First-principles data

Cu2Te2O5Cl2 in P-4, (001) surface, ending in Cu2O2 over 2 Cl, from the bulk band edges
functional: hybrid DFT (HSE06)
surface electron affinity: 4.51 eV

Lu2O3(0001) in R-3c, #167, 9.8 Å thin film
functional: N12
surface electron affinity: 1.45 eV
experiment: Lu2O3 (Ia-3): surface electron affinity 2 eV

ordered AgGaTe0.5Se1.5(001) in C2, #5, terminated by Se over Ga, from the bulk band edges
functional: r2SCAN+rVV10
surface electron affinity: 4.81 eV

BaB2O4 in R-3c, (10-17) surface, ending in O over O (out of BO), B, BaO2, B (out of BO) and 2 O, from the bulk band edges
functional: hybrid DFT (HSE06)
surface electron affinity: 1.41 eV

antipolar orthorhombic ZrO2(011), terminated by Zr over 2 O, from the bulk band edges
functional: DFT (r2SCAN)
surface electron affinity: 2.41 eV
experiment: ZrO2 (phase not stated): surface electron affinity 2.4 eV

MgAu2F8 in C2/m, #12, isolated sheet, layer number N = 1
functional: DFT (LDA)
surface electron affinity: 6.34 eV

β-SrCN2(10-10), 4.6 Å thin film
functional: DFT-PBEsol
surface electron affinity: 2.44 eV

Ca2Bi2O5(100) in P-1, #2, terminated by Bi over O, from the bulk band edges
functional: DFT (r2SCAN)
surface electron affinity: 1.46 eV